[r²SCAN+rVV10] Pm-3m ZrRh3(110) on R-3m KPrO2(10-14) (remark: this method failed a lab check: work of separation): ideal work of separation = 1.71 J m⁻²
[r2SCAN] Sr2Au3Al5 (space group Ibam): ΔEf = -0.62 eV per atom
[r2SCAN] KCdYF6 (space group P312): static k value = 6.0
[r2SCAN] Sc2InGaO6 (space group R3), +1.5% uniaxial strain parallel to [11-20]: atomic volume = 11.6 Å3/atom
[r2SCAN] aluminum niobate (space group P3_121), treated as non-magnetic: calculated band gap = 5.61 eV
[r2SCAN] MnPt6Sb (space group P4/mmm): product of resistivity and electron mean free path along the least favourable axis = 50.6 ×10⁻¹⁶ Ω m²
[r2SCAN] Rb2YF5 (space group Pnma): atomic volume = 17.8 Å3/atom
[r2SCAN] LaMgAg2 (space group Fm-3m): imaginary part of the interband dielectric function at 3 eV = 6.4, imaginary part of the interband dielectric function at 5 eV = 8.2
[r2SCAN] Sr2SnSb2 (space group Cmc2_1): θD from elastic constants = 172.2 K
[r²SCAN with hybrid band edges] amorphous Mg0.6P0.4O1.6 on GaN (remark: a learned potential made the glass): valence band offset (VBO, hole barrier) = 1.655 eV
[MS0] In3Ga2Sn2 (space group C2/m) (remark: doubtful: it includes the strain energy of another functional's geometry): ΔEf = 0.05 eV per atom
[PBEsol] Hf5Te4 (space group I4/m), Na substituting for Hf (12-fold site), 1 in 15: density of states within about 0.4 eV of the Fermi energy = 0.546 states/eV per atom
[HSE06] Ba3Lu2Zn5O11 (space group F-43m): calculated direct band gap = 3.94 eV, calculated band gap in the presence of spin-orbit coupling = 3.92 eV, calculated Eg^dir (with SOC) = 3.92 eV
[r²SCAN+rVV10] C16H16O5 (space group C2): carbon 2p occupation number per atom = 2.7, occupied C 2p band centre relative to the VBM = -4.90 eV, hydrogen 1s occupation number per atom = 0.7, occupied H 1s band centre relative to the VBM = -5.28 eV, oxygen 2p occupation number per atom = 4.5, occupied O 2p band centre relative to the VBM = -3.85 eV
[r2SCAN] AgCu2F6 (space group C2/m): elastic stiffness C11 = 106 GPa, elastic stiffness C12 = 79.5 GPa, elastic stiffness C13 = 60.9 GPa, elastic stiffness C22 = 128 GPa, elastic stiffness C23 = 52.3 GPa, elastic stiffness C33 = 65.8 GPa
[r²SCAN+rVV10] C4H10Sb (space group P-1): energy above the convex hull = 109 meV atom⁻¹, cohesive energy = 3.90 eV per atom, ρ = 2.05 g/cc, ΔEf with SOC = -0.105 eV per atom